First-principles data

With HSE, we obtain for Mg3S6Si2 [P-31c, #163] a cell volume V (Z = 2) of 438.5 Å³.
Calculations on C7H10O5 [P1, #1] with r2SCAN+rVV10 (remark: doubtful) yield a cell volume V (Z = 1) of 181.8 Å³.